DFT results

* MgRuO4 (P21/c, #14), 99Ru Mössbauer parameters: r2SCAN Ru Mössbauer isomer shift with respect to ruthenium metal 0.28 mm/s, Ru quadrupole interaction eQV_zz 1.02 mm/s, Vzz at the Ru nucleus 13.2 ×10²¹ V/m², EFG asymmetry parameter η at the Ru site 0.83
* La3Al4Ge2 (C2/m): r2SCAN unscreened Drude plasma energy 3.17 eV, minimum unscreened plasma energy over polarizations 2.55 eV, ħω of the lowest plasmon 13.22 eV, LSPR quality factor −ε′/ε″ (λ = 633 nm) 0.04, solar absorptance at zero transmittance 47 %, visible light transmission (VLT) through a 10 nm film 30 %
* MgCdSSe (P3m1, #156), ε_biax = +3% in the (0001) plane: r2SCAN volume per atom 27 Å³ per atom
* Y2SSe2 (R-3m): rVV10 (remark: without LO-TO splitting) maximum zone-center phonon frequency (no LO-TO splitting) 253 1/cm
* WTc3C2 (P63/mmc, #194): r2SCAN calculated density 12.02 g/cm³, energy relative to the most stable decomposition products 47 meV per atom, atomization energy per atom 7.05 eV atom⁻¹, total density of states (TDOS) at EF 0.48 per eV per atom
* PdAu6Sn (P-6m2, #187): r2SCAN Bader volume averaged over Pd sites 16.0 Å^3, Bader volume averaged over Au sites 18.4 Å^3, Bader volume averaged over Sn sites 16.1 Å^3
* CaCdSn(11-21) slab (P-62m, #189), terminated by half a plane of CdSn, with 2 Sn beneath: r2SCAN work function Φ 4.3 eV
* Sr3Ge2B6O16 (P-1), electrons: r2SCAN + SOC S (300 K, doping 1e+18 cm⁻³) -432 uV/K, S (300 K, doping 1e+19 cm⁻³) -239 uV/K, S (300 K, doping 1e+20 cm⁻³) -84 uV/K, S (300 K, doping 1e+21 cm⁻³) -18 uV/K
* Cu2MgF6 (Pnnm, #58): r2SCAN+U Vzz at the Cu nucleus -24.4 ×10²¹ V/m², EFG asymmetry parameter η at the Cu site 0.03, Cu quadrupolar coupling magnitude 130 MHz, highest-frequency Cu NQR line 64.9 MHz, Vzz at the Mg nucleus 1.21 ×10²¹ V/m², EFG asymmetry parameter η at the Mg site 0.04
* Tl3In3SnI8 (R-3m, #166): r2SCAN+rVV10 computed smallest direct gap 1.75 eV, computed band gap in the presence of spin-orbit coupling 1.55 eV
* KU2Se6 (Pnma, #62): r2SCAN+rVV10 weighted surface energy γ̄ (Wulff shape) 0.40 J/m2, largest {hkl} Wulff area fraction 60 %, degree of flatness of the equilibrium particle shape 1.53, particle elongation (Gibbs–Wulff construction) 2.1, sphericity of the Wulff shape 0.80, formation energy ΔEf for a 5 nm crystallite -1.200 eV atom⁻¹
* MnPd3Cu2 (P-3m1, #164): r2SCAN d ln M/d ln V 0.14, K 161 GPa